| Compound | Symmetry | Functional | Result |
|---|---|---|---|
| WNi3Cu2 | #12 | r2SCAN | magnetic moment per formula unit 0.00 μB |
| sodium hexafluorotantalate | #87 | r2SCAN0 | magnetic moment per formula unit 0.00 μB |
| MoNi3As3 | #8 | r2SCAN+rVV10 | total spin moment 0.00 μB/formula unit |
| Ce3IrI3 | I4132 | r2SCAN+rVV10 | net moment 1.48 μB per formula unit |